HSE06 run on Ba₂AgAu₄Sb₃ (P4̄m2) finished: unit cell volume (10 atoms) = 259.5 Å³, volume per atom = 25.95 Å³
r2SCAN run on TiO₂(B) (C2/m) finished: unit cell volume (Z = 8) = 285.5 Å³
LDA run on Cu₂CdGeS₂Se₂ (Fmm2) finished: unit cell volume = 654.7 Å³, number of formula units Z = 4, volume per atom = 20.46 Å³
PBE+U run on Lu₂Eu₂Ni₂C₅ (Pmm2) finished: unit cell volume = 167.1 Å³, number of formula units Z = 1
PET-OMat-S (machine-learned potential) run on ordered SrS₀.₂₅Se₀.₇₅ (P4/mmm) finished: unit cell volume (8 atoms) = 243.6 Å³
PBE+U run on K4MnZn3F12 (R-3m) finished: unit cell volume (hexagonal axes, 60 atoms) = 925.8 Å³, volume per atom = 15.43 Å³
AM05 run on TiAl3-type VPt₃ finished: unit cell volume (Z = 2) = 114.4 Å³
r2SCAN run on CdNi4Ga3 (R-3m) finished: unit cell volume (hexagonal axes, 24 atoms) = 305.9 Å³
r2SCAN run on Li2ZnSiO4 (Pmn21) finished: unit cell volume (16 atoms) = 161.0 Å³
r2SCAN run on CaIn₂SiO₆ (Cc) finished: unit cell volume (Z = 4) = 522.9 Å³
LDA run on LiInTe₂ (P3̄m1) finished: unit cell volume (Z = 1) = 100.8 Å³
PET-OMat-S (machine-learned potential) run on Co₂NiSi₆ (P3̄m1) finished: unit cell volume (Z = 1) = 116.0 Å³
HSE06 run on LaCdSi₂ (P3̄m1) finished: unit cell volume (Z = 2) = 185.2 Å³
LDA run on CdScS₂ (R3̄m) finished: unit cell volume (hexagonal axes) = 228.8 Å³, number of atoms in the cell = 12, volume per atom = 19.06 Å³
r2SCAN+rVV10 run on Cu₂Cr₃VS₈ (R3̄m) finished: unit cell volume (hexagonal axes, Z = 3) = 708.0 Å³
r2SCAN run on ScRu₂Al (Fm3̄m) finished: unit cell volume (Z = 4) = 235.7 Å³, volume per atom = 14.73 Å³
MEAM (force field) run on FeCo₃ (Pmm2) finished: unit cell volume (Z = 1) = 45.10 Å³
r2SCAN+U run on FeCrO₃ (R32) finished: unit cell volume (hexagonal axes) = 298.5 Å³, number of atoms in the cell = 30, volume per atom = 9.950 Å³
LDA run on Mg₄P₂O (I4/mmm) finished: unit cell volume = 209.4 Å³, number of formula units Z = 2, volume per atom = 14.96 Å³
PBEsol run on YAlBN3 (P3m1) finished: unit cell volume (Z = 1) = 66.75 Å³
r2SCAN+D3(BJ) run on V₂CAs₂ (R3̄m) finished: unit cell volume (hexagonal axes) = 218.3 Å³, number of atoms in the cell = 15
PBEsol run on ordered Sc₀.₅In₀.₂₅Ga₀.₂₅N (P2/m) finished: unit cell volume (8 atoms) = 88.82 Å³
HSE06+D3(BJ) run on ordered GaSBr₀.₅I₀.₅ (Pmm2) finished: unit cell volume = 142.8 Å³, number of atoms in the cell = 6
PBEsol run on InGaBP₃ (Imm2) finished: unit cell volume = 221.4 Å³, number of formula units Z = 2